Simulation summary

## Cd₅Rh₈Sn₃ in Pm3̄m, cubic
r²SCAN results
net spin moment: 0.00 Bohr magnetons per atom

## lutetium molybdate (Lu₂Mo₃O₁₂) in I4₁/a, tetragonal
r²SCAN results
crystallographic density Dx: 6.29 g cm⁻³
cohesive energy per atom: 6.18 eV atom⁻¹